First-principles data

1. Gd3ONSe2 in No. 12, for T = 300 K: r2SCAN κph 4.0 W m-1 K-1, isotope-pure lattice thermal conductivity (LTC) 4.1 W m-1 K-1, lattice thermal conductivity of a polycrystal with 100 nm grains 2.8 W m-1 K-1, lattice component of thermal diffusivity 2.3 mm²/s, CV 1.72 MJ/(m³ K), anharmonic phonon line width in % of frequency (heat-capacity-weighted average) 1.2